First-principles data

- Sc$_2$MnRh$_3$ [P$\bar{3}$m1]: GGA-PBEsol magnetization M 0.7 μ_B/atom
- double perovskite Sr$_2$SmSbO$_6$, oxygen vacancy (VO), 4e Wyckoff site, (x, y, z) = (0.18, 0.03, 0.27): r2SCAN with HSE06 band edges (remark: further charges may be stable) 0–0 transition energy for electron capture starting from charge state +2 2.83 eV, Franck-Condon shift d$_{FC}$ for capture of an electron by a center of charge +2 1.40 eV, average phonon energy for electron capture in charge state +2 46 meV, Huang–Rhys factor S (lower bound, electron capture, q = +2) 30.4, classical activation energy for non-radiative electron capture by a centre of charge +2 0.36 eV, vertical emission energy for radiative electron capture by the +2 state 1.43 eV
- amorphous Si$_{0.45}$Ta$_{0.38}$Al$_{0.17}$O$_{1.1}$N$_{0.67}$: r²SCAN (remark: a learned potential made the glass) calculated band gap (tail states included) 2.667 eV
- Ta$_5$Ge$_3$ [I4/mcm], at a temperature of 300 K: r²SCAN (remark: metallic, and in good metals electrons carry most of the heat; the lattice part leaves out scattering by electrons, so may be too high) electronic heat conductivity λ$_e$ at 300 K by the Wiedemann–Franz–Lorenz law 22 W/mK, lattice thermal conductivity 7.1 W/mK, isotopically pure lattice thermal conductivity 7.3 W/mK, lattice thermal conductivity of a polycrystal with 100 nm grains 4.7 W/mK, lattice thermal diffusivity 3.0 mm²/s, C$_V$/V 2.38 MJ/(m³ K), heat-capacity-weighted anharmonic phonon linewidth as a percentage of frequency 0.74
- LaAuSi3 [I4mm]: r²SCAN zz component of the La electric-field-gradient tensor in its principal axis system -2.48 ×10²¹ V/m², lanthanum electric field gradient (EFG) asymmetry parameter 0.00, La quadrupolar coupling magnitude 12.4 MHz, highest nuclear quadrupole resonance frequency of lanthanum 2.65 MHz
- InGa$_2$AlO$_6$ (010) [Cm]: r²SCAN surface formation energy 1.6 J/m2
- amorphous Ge$_{14}$Sb$_{20}$Se$_{50}$S$_{16}$ (at.%): r2SCAN+rVV10 (remark: a learned potential made the glass; its conductivities tend to be high) 300 K min. thermal conductivity (Cahill-Pohl) 0.27 W/mK, glass-limit thermal conductivity from Cahill's formula for T ≫ Θ$_D$ 0.27 W/mK, longitudinal wave velocity 2.26 km/s, shear wave velocity 1.20 km/s
- CsVSeS$_2$ [P$\bar{1}$]: r2SCAN+rVV10 average QTAIM atomic volume of Cs 36.9 Å^3, average QTAIM atomic volume of V 9.7 Å^3, average QTAIM atomic volume of Se 32.0 Å^3, average QTAIM atomic volume of S 30.3 Å^3
- La$_2$NiO$_3$F$_2$ (010) [Cccm], terminated by a half layer of O over F, from the bulk band edges: HSE surface electron affinity (EA) 2.2 eV
- MnGeOTe [P2$_1$/m]: r2SCAN shifted to the HSE06 gap refractive index extrapolated to infinite wavelength 3.12, ε$_∞$ 9.75, index of refraction at 589 nm 3.98, birefringence in the long-wavelength limit 0.408, birefringence (λ = 589 nm) 1.122, photon energy hν at the 1 per micron onset of direct absorption 2.03 eV
- Zr6RhTe2 [P-62m]: r²SCAN volume per atom 22 A^3/atom
- Pb6SiO8 [F-43m]: HSE calculated E$_g$ (direct) 3.479 eV, directionally averaged hole effective mass (harmonic mean) 1.630 m_0
- CaCrMnP$_2$ [I$\bar{4}$m2]: r²SCAN (remark: doubtful: it relaxed to a cell whose proportions differ from the given one's by over 8%) v$_t$ (polycrystal) 3.285 km/s, Θ$_D$ (elastic) 424.7 K
- ZnGaAlO4 [Imma], N on O's site, site 8i at 0.23 0.25 0.02, in the growth that favours it most: r2SCAN with HSE06 band edges charge-state +2 formation energy (E$_F$ at the VB maximum) 0.88 eV, charge-state 0 formation energy (E$_F$ at the VB maximum) 2.95 eV, charge-state -1 formation energy (E$_F$ at the VB maximum) 5.13 eV
- MnAuGa [Immm]: r²SCAN zz component of the Mn electric-field-gradient tensor in its principal axis system -1.02 ×10²¹ V/m², manganese electric field gradient (EFG) asymmetry parameter 0.92, Mn quadrupolar coupling magnitude 8.11 MHz, highest nuclear quadrupole resonance frequency of manganese 2.17 MHz, zz component of the Ga electric-field-gradient tensor in its principal axis system 8.82 ×10²¹ V/m², gallium electric field gradient (EFG) asymmetry parameter 0.29
- LiGaCl4 [P21/c], electrons: r2SCAN + SOC maximum power factor divided by relaxation time at 300 K 3.4 ×10¹⁰ W/(m K² s), maximum power factor divided by relaxation time at 600 K 8.1 ×10¹⁰ W/(m K² s), maximum power factor divided by relaxation time at 900 K 13 ×10¹⁰ W/(m K² s)
- W$_2$B [I4/m]: PBEsol+DMFT at 600 K with a fixed double counting relative DMFT spectral weight of the magnetic ions at the poorer gap edge (taken as 0 for no gap or a gap set by a wide band) 0.00 %
- V$_6$CS$_2$ [C2/m]: r²SCAN imaginary part of the interband dielectric function at 3 eV 19, imaginary part of the interband dielectric function at 5 eV 9.3
- CeThO4 [R-3m]: HSE calculated VBM–CBM gap 3.5 eV
- Li$_2$SnGeSe$_4$ [Cm]: r2SCAN+rVV10 effective electron mass at 6° to the c direction 0.24 m_0, conduction-band effective mass along b 0.85 m_0, effective electron mass at 6° to the a* axis 0.98 m_0
- Ca$_3$TeO$_6$ [R$\bar{3}$]: r²SCAN bulk modulus B$_0$ 112 GPa
- amorphous As$_{35}$Te$_{65}$ (at.%): r2SCAN+rVV10 (remark: a learned potential made the glass) harmonic vibrational heat capacity per unit mass at 500 K 0.226 J/(g K), harmonic vibrational heat capacity per unit mass at 600 K 0.227 J/(g K)
- SnI$_2$O$_6$F$_2$ [P2$_1$], freestanding sheet, 1 ML: CHGNet 0.3.0+D3(BJ) (machine-learned potential) cleavage energy E$_{cl}$ 0.3 J/m2
- Mg$_2$Al$_2$Te$_4$Se [P$\bar{3}$m1], +1% strain along [1$\bar{1}$00], no Poisson relaxation: rVV10 lowest q = 0 optical phonon frequency ν$_{opt}$ (minus sign if imaginary) 26.88 cm^-1
- Zr$_4$Mn$_7$Ge$_6$ [Im$\bar{3}$m]: r²SCAN Ge 4p orbital occupancy per atom 3.2, mean energy of the filled germanium 4p states measured from the Fermi level -3.38 eV
- Na$_4$FeH$_6$ [P4/mnc]: r2SCAN shifted to the HSE06 gap ordinary refractive index at 589 nm 1.76, refractive index n$_c$ at 589 nm 1.74
- SrMn$_2$P$_2$ [I4/mmm]: r²SCAN maximum spin moment within an atomic sphere 3.63 μB
- Cs2Ca2NpO6 [C2/m]: r2SCAN+U Cs 5p orbital occupancy per atom 5.9, centre of gravity of the occupied Cs 5p states with respect to the top of the valence band -7.60 eV, Np 6d orbital occupancy per atom 1.7, centre of gravity of the occupied Np 6d states with respect to the top of the valence band -2.67 eV, Np 5f orbital occupancy per atom 3.5, centre of gravity of the occupied Np 5f states with respect to the top of the valence band -1.06 eV
- AgCuAl$_2$S$_4$ [I$\bar{4}$2m], temperature: 300, mass of: Al, mass: 86.0: Boltzmann equation in r2SCAN, with Al's mass set to 86 average lattice thermal conductivity at 300 K (BTE, r2SCAN) with the atomic mass of one element changed 3.13 W/mK, largest eigenvalue of κ$_{lat}$ (r2SCAN, phonon BTE, T = 300 K, one element's mass altered) 3.57 W/mK, lattice thermal conductivity along the least conductive direction at 300 K (BTE, r2SCAN, one element's atomic mass modified) 2.24 W/mK, ratio of maximum to minimum directional lattice thermal conductivity at 300 K from the Boltzmann transport equation with r2SCAN and an altered atomic mass for one element 1.60, isotopically pure average lattice thermal conductivity at 300 K (r2SCAN, BTE, one element's mass changed) 3.14 W/mK, mean phonon Γ/ω at 300 K (r2SCAN BTE, atomic mass of one species altered) 2.67 %
- NpTi2O6 [C2/m]: r2SCAN+U volumetric mass density 6.37 g cm⁻³, ΔE vs. competing phases -12 meV per atom
- gamma-CaP$_2$O$_6$: r²SCAN elastic constant C$_{46}$ -0.5 GPa
- WFeGe [F$\bar{4}$3m]: r²SCAN bulk modulus B$_0$ 235 GPa